Simulation summary

r²SCAN+SOC gives positive charge carriers (holes) in BaCeO$_{3}$ [Imma] a (S²σ/τ)_max at T = 300 K subject to abs(S) ≥ 100 μV/K of 10 ×10¹⁰ W/(m K² s). strained cells' stresses (r²SCAN+U) predicts that wulfenite (PbMoO$_{4}$) [I4$_{1}$/a] (temperature: 900, bands: hse06, carriers: electrons, doping: 19) has a longitudinal elastic modulus (AMSET input) of 110 GPa.